Simulation summary

* Mn2Os(CN)6 (P-31m): r²SCAN EFG asymmetry parameter η at the Mn site 0.00, EFG asymmetry parameter η at the C site 0.14
* Sm4HgS2 (Cmcm): r²SCAN+rVV10 (remark: 4f moments left out; the magnetic order is undecided) largest site-resolved magnetic moment 0.08 Bohr magnetons, μ_0M 0.05 T, magnitude of the spin polarization at the Fermi level 5 %
* amorphous Al0.7Er0.3O1.5–GaAs interface: r²SCAN with hybrid band edges (remark: a learned potential made the glass; this method failed its lab check; 4f levels left out) conduction band lineup (insulator measured from the semiconductor) 2.06 eV, valence band lineup (semiconductor measured from the insulator) 3.333 eV
* double perovskite Sr2YTaO6, Ni at the Ta position (Ni_Ta), at the allowed chemical potentials that minimize its formation energy: r²SCAN with HSE06 band edges (remark: further charges may be stable) formation energy (charge +1, Fermi level at VBM) 1.16 eV, formation energy (charge 0, Fermi level at VBM) 2.00 eV, formation energy (charge -1, Fermi level at VBM) 3.17 eV, formation energy (charge -2, Fermi level at VBM) 6.13 eV, formation energy (charge -3, Fermi level at VBM) 9.32 eV
* La2MgPd3Al4 (P-4m2): r²SCAN mean Bader atomic volume of lanthanum 22.9 Å3, mean Bader atomic volume of magnesium 7.1 Å3, mean Bader atomic volume of palladium 31.0 Å3, mean Bader atomic volume of aluminum 15.1 Å3
* EuBr2·6H2O (P321): r²SCAN+rVV10 shifted to the HSE06 gap ordinary refractive index at 589 nm 1.62, refractive index along the c axis at 589 nm 1.57
* AgPb5Br12 (C2/m): r²SCAN+rVV10 principal component of the electric field gradient at the silver site -6.64 ×10²¹ V/m², EFG asymmetry parameter η at the Ag site 0.06
* PNF2 (Cmc21): r²SCAN+rVV10 calculated E_g^dir 6.54 eV
* amorphous Si:H (26 at.% H, mass density 1.986 g cm⁻³): r²SCAN+rVV10 (remark: a learned potential made the glass) κ_min (Cahill-Pohl, 300 K) 1.0 W m⁻¹ K⁻¹, high-temperature limit of the Cahill-Pohl minimum thermal conductivity 1.2 W m⁻¹ K⁻¹, v_L 6.65 km/s, transverse speed of sound 3.86 km/s
* Ag2TeSe (Cm): r²SCAN+rVV10 electronic density of states at the Fermi level N(E_F) 0.20 per eV per atom
* ZnTiAs2O6 (Cm): r²SCAN shifted to the HSE06 gap lowest photon energy with direct absorption coefficient α_dir ≥ 1 μm⁻¹ 4.36 eV, calculated absorption onset relative to the band gap 0.21 eV, lowest photon energy with direct absorption coefficient α_dir ≥ 10 μm⁻¹ 4.49 eV, linear absorption coefficient (direct transitions, 589 nm) 0.00 per μm, ideal solar cell efficiency for a 0.5 μm thick absorber with direct absorption only 0.0 %
* KSH (P21/m): r²SCAN dimensionless Fröhlich coupling strength for electrons 3.05, conduction-band polaron binding energy 77 meV, effective mass of the electron polaron 0.80 m_e, Frohlich coupling strength for holes 5.61, average ħω_LO 24 meV
* Pb2Al2Si2O9 (Pbcn): r²SCAN elastic constant C11 177 GPa, elastic constant C12 44.1 GPa, elastic constant C13 58.0 GPa, elastic constant C22 199 GPa, elastic constant C23 71.9 GPa, elastic constant C33 226 GPa
* Cr2IrPt (Pmm2): r²SCAN Néel temperature T_N 1030 K, T_MFA 1460 K, Curie–Weiss temperature -1520 K, magnon band width 386 meV, speed of the fastest magnons 120 km/s, lowest magnon velocity 82 km/s
* Ga2Se2S (Cm): PBEsol bulk elastic modulus 22 GPa
* rhombohedral Ba3As2O8 (01-12)/cubic ZnSe (110) junction: r²SCAN+rVV10 work of separation (WoS) 0.838 J/m², minimum distance across the interface d_min 2.03 Å, interfacial dipole -2.13 eV